| Crystal | Symmetry | Functional | Remark | Result |
|---|---|---|---|---|
| Li3Sc3TiTe8 | R-3m | r²SCAN+rVV10 | - | volume 27 Å³/atom |
| Tl2CrO4 | C2/m | DFT (r2SCAN) | - | static dielectric constant 19 |
| C4H12Cu3N20 | P-1 | r²SCAN+rVV10 | - | magnetic moment 0.0 μB/atom |
| largely disordered Pb3V/a-HfO2, interfacial oxygen 2 nm⁻² | - | r²SCAN with HSE06 band edges | a learned potential made the glass; doubtful | hole barrier 3.693 eV |